First-principles data

| Crystal | Space group | System | Theory | Hg surface-atom displacement along the outward normal, referenced to the slab center [Å] |
|---|---|---|---|---|
| RbHg2 | Imma | (011) surface, ending in Hg over Hg and Rb | DFT (r2SCAN) | -0.37 |